Ag5Ba (space group P6/mmm, No. 191) was studied in r²SCAN, where its shear modulus μ equals 16.1 GPa, its Young's modulus equals 44.4 GPa, its Poisson ratio equals 0.38, its D_calc equals 8.25 g/cm3, its bulk modulus B equals 60.4 GPa and its universal elastic anisotropy (AU) equals 0.18.
Within r2SCAN+U+rVV10 shifted to the HSE06 gap, CrCdKCl6 (space group P-31c, No. 163) is found to have a direct optical absorption onset E_onset at 1 μm⁻¹ of 4.30 eV, a theoretical blueshift of the absorption onset from the bandgap of 0.07 eV, a direct optical absorption onset E_onset at 10 μm⁻¹ of 4.87 eV, a direct optical absorption coefficient α at λ = 589 nm of 0.00 per μm and a maximum theoretical PV efficiency for a 0.5-micrometer-thick absorber (direct absorption only) of 0.0 %.
Within r2SCAN+U shifted to the HSE06 gap, CaNi2As2O8 (space group R-3, No. 148) is found to have a direct optical absorption onset E_onset at 1 μm⁻¹ of 5.38 eV, a theoretical blueshift of the absorption onset from the bandgap of 0.60 eV, a direct optical absorption onset E_onset at 10 μm⁻¹ of 5.53 eV, a direct optical absorption coefficient α at λ = 589 nm of 0.00 per μm and a maximum theoretical PV efficiency for a 0.5-micrometer-thick absorber (direct absorption only) of 0.0 %.
Within HSE, RbCsGeBr3Cl (space group I4mm, No. 107) is found to have an average volume per atom of 37.9 Å^3/atom.
Within r2SCAN+U, PdZnCuF6 (space group C2/c, No. 15) is found to have an average volume per atom of 12.2 Å^3/atom.
Within r²SCAN, Al4Ni9Si12 (space group F-43m, No. 216) is found to have an average volume per atom of 12.9 Å^3/atom.
Within r2SCAN with spin–orbit coupling, ZnAl2Te2Se2 (space group C2) is found to have a spin-orbit-induced spin splitting in the valence band of 0.00 meV, a spin-splitting parameter α of the valence band of 0.11 eV Å, a conduction band spin-splitting energy of 6 meV and a SOC-induced spin-splitting parameter α (conduction band) of 0.23 eV Å.
Pt2NbTa5 (space group P-4m2, No. 115) was studied in r²SCAN, where its L* equals 83, its a* (CIELAB colour) equals 0.00, its b* coordinate in CIELAB colour space equals -3 and its chroma in the CIE L*a*b* colour space equals 3.